Computed values

When CuMn5Se8 in F-43m is calculated with r2SCAN meta-GGA, the volume of the unit cell is 1198 Å³ and the number of formula units Z is 4.

When Ta4Nb2MoWCo4 in Amm2 is calculated with HSE06 hybrid DFT, the unit cell volume is 356.1 Å³ and the number of atoms in the cell is 24.

We ran HISS on Ta$_3$Pt$_4$ in I4/mmm and found that its volume of the unit cell is 227.5 Å³, its number of formula units Z is 2 and its volume per atom is 16.25 Å³.

When InAl2N3 in Cm is calculated with PET-OMat-S (machine-learned potential), the cell volume (Z = 4) is 295.5 Å³ and the volume per atom is 12.31 Å³.

We ran r2SCAN meta-GGA on Ca2C in P4/mmm and found that its volume of the unit cell (Z = 2) is 170.3 Å³ and its volume per atom is 28.38 Å³.

We ran r2SCAN+rVV10 on Li$_3$NpO$_5$ in Cmcm and found that its unit-cell volume is 439.6 Å³ and its number of formula units Z is 4.

We ran r2SCAN meta-GGA on D023 MgAg$_3$ and found that its volume of the unit cell is 278.8 Å³ and its number of formula units Z is 4.

When SrPt4P6 in C2/c is calculated with r2SCAN meta-GGA, the conventional cell volume is 764.7 Å³ and the number of atoms in the cell is 44.

We ran r2SCAN meta-GGA on FeCo$_{14}$Ga in Cmmm and found that its unit cell volume (Z = 2) is 357.1 Å³.

We ran revPBE+D3 on orthorhombic BeSiN2 in Pna21 and found that its conventional cell volume (16 atoms) is 131.0 Å³.

When Ca$_2$ScVO$_6$ in I4/m is calculated with r2SCAN+rVV10, the unit-cell volume is 226.7 Å³, the number of atoms in the cell is 20 and the volume per atom is 11.34 Å³.

We ran vdW-DF-cx on LaScHfPt2 in F222 and found that its unit cell volume (20 atoms) is 447.0 Å³ and its volume per atom is 22.35 Å³.

When Ti2Ta2CoAl7 in Imm2 is calculated with DFT (PBEsol), the unit cell volume (Z = 2) is 362.7 Å³.

We ran r2SCAN meta-GGA on SrP$_2$ in I4/mmm and found that its unit cell volume is 152.4 Å³ and its number of atoms in the cell is 6.

We ran DFT (PBEsol) on MAX-phase niobium gallium carbide and found that its unit cell volume (8 atoms) is 113.4 Å³ and its volume per atom is 14.17 Å³.

When PdAlTe$_4$ in P2/m is calculated with r2SCAN+rVV10, the unit cell volume is 154.0 Å³ and the number of formula units Z is 1.

When Y$_2$Pd$_3$Ga$_4$ in Cmce is calculated with r2SCAN meta-GGA, the unit cell volume (Z = 4) is 648.4 Å³.

When Sr$_2$CdP$_2$ in Cmc2$_1$ is calculated with r2SCAN+rVV10, the cell volume (20 atoms) is 534.2 Å³ and the volume per atom is 26.71 Å³.

We ran r2SCAN meta-GGA on Ni$_2$AsSb in P$\bar{6}$m2 and found that its volume of the unit cell is 62.61 Å³ and its number of formula units Z is 1.

When Sc$_5$Al in P$\bar{6}$2m is calculated with r2SCAN meta-GGA, the conventional cell volume (Z = 1) is 137.7 Å³ and the volume per atom is 22.96 Å³.

We ran PET-MAD-S 1.6 (machine-learned potential) on Sc$_4$PTe$_4$ in C2/m and found that its volume of the conventional unit cell (18 atoms) is 469.6 Å³.

When Ba$_2$CaF$_6$ in Immm is calculated with r2SCAN+rVV10, the volume of the conventional unit cell (18 atoms) is 311.3 Å³.

We ran PET-OMat-S+D3(BJ) (machine-learned potential) on GaAlP2 in R3m and found that its cell volume V (hexagonal axes) is 242.6 Å³, its number of formula units Z is 3 and its volume per atom is 20.22 Å³.

We ran r2SCAN meta-GGA on HfCoSi in Pnma and found that its cell volume (12 atoms) is 172.0 Å³.

We ran r2SCAN meta-GGA on Zr3TiO in Pm-3m and found that its volume of the unit cell (5 atoms) is 89.70 Å³.

When MgSc$_2$O$_4$ in I4/mmm is calculated with SevenNet-l3i5 (machine-learned potential), the unit cell volume (14 atoms) is 157.6 Å³.

When Mo$_2$SeS$_3$ in Cm is calculated with PBE+D3(BJ), the unit cell volume is 428.5 Å³ and the number of formula units Z is 4.

When Li$_2$NiGa in F$\bar{4}$3m is calculated with r2SCAN meta-GGA, the conventional cell volume is 198.1 Å³ and the number of formula units Z is 4.

When Ge$_2$Sb$_2$S$_5$ in Cm is calculated with PET-OMat-S (machine-learned potential), the volume of the conventional unit cell is 438.7 Å³ and the number of atoms in the cell is 18.

We ran AM05 on Sr$_2$LaNbO$_6$ in I4/m and found that its unit cell volume is 303.4 Å³ and its number of atoms in the cell is 20.

We ran r2SCAN meta-GGA on Sc6PdAs2S3 in C2/m and found that its volume of the conventional unit cell (24 atoms) is 456.7 Å³ and its volume per atom is 19.03 Å³.

We ran HISS on indium monoantimonide in I4/m and found that its unit cell volume is 439.7 Å³, its number of formula units Z is 8 and its volume per atom is 27.48 Å³.